Simulation summary

When Ge5Si (P3m1) is calculated with r²SCAN, the volume of the unit cell (Z = 1) is 133.9 Å³ and the volume per atom is 22.32 Å³.

When UPt2Ge2 (I4/mmm) is calculated with PET-OMat-S (machine-learned potential), the cell volume is 185.1 Å³ and the number of formula units Z is 2.

When AsS2 (P21) is calculated with r2SCAN+rVV10, the unit cell volume (Z = 8) is 544.8 Å³.

We ran r²SCAN on GaNiSc2Ge5 (Amm2) and found that its unit cell volume (18 atoms) is 316.1 Å³.